## cubic Ca3SnTe4 [Pm-3m]
r2SCAN+rVV10 results
mean atomic volume: 32 Å³ per atom

## orthorhombic LaSc3Pt2 [Pmc2_1]
DFT-r2SCAN results
CIE L*: 77
CIELAB red-green coordinate a*: 0.00
b* coordinate in CIELAB colour space: 10
chroma in the CIE L*a*b* colour space: 10